orthorhombic Nb2Mo4RuPt (space group No. 47) was studied in PBEsol, where its softest optical mode frequency at q = 0 (negative if unstable) equals 76.11 cm^-1. trigonal SrPbMnCl6 (space group No. 163) was studied in r2SCAN+U+rVV10, where its formation enthalpy equals -1.90 eV/atom. monoclinic AgCoTe4 (space group No. 12) was studied in r2SCAN+rVV10, where its ⟨V_Bader⟩(Ag) equals 20.6 Å3, its ⟨V_Bader⟩(Co) equals 12.4 Å3 and its ⟨V_Bader⟩(Te) equals 29.1 Å3. Within r2SCAN, cubic TiIr2Be (space group No. 225) is found to have a Re(ε) at 633 nm of 18 and an ε″(633 nm) of 35. orthorhombic Hf2AlSiGe (space group No. 44) was studied in HSE06, where its softest optical mode frequency at q = 0 (negative if unstable) equals 71.26 cm^-1. Ti6VIr5 (space group Cmmm) was studied in r2SCAN, where its Ti 3d orbital occupancy per atom equals 2.8, its centre of gravity of the occupied Ti 3d states with respect to the Fermi energy equals -2.87 eV, its V 3d orbital occupancy per atom equals 4.1, its centre of gravity of the occupied V 3d states with respect to the Fermi energy equals -1.24 eV, its Ir 5d orbital occupancy per atom equals 8.0 and its centre of gravity of the occupied Ir 5d states with respect to the Fermi energy equals -3.98 eV. trigonal RbCdCrBr6 (space group No. 149) was studied in HSE06, where its maximum magnitude of the atomic-sphere moment μ(Cr) equals 2.93 μB. monoclinic Pd3CrTe8 (space group No. 12) was studied in r2SCAN+rVV10, where its average partial charge on palladium by Bader partitioning equals -0.15 e, its average partial charge on chromium by Bader partitioning equals 0.94 e and its average partial charge on tellurium by Bader partitioning equals -0.06 e.